First-principles data

With r²SCAN, we obtain for Sr$_{12}$Pd$_{6}$Bi (Im-3) a total magnetic moment per atom of 0.1 μB per atom.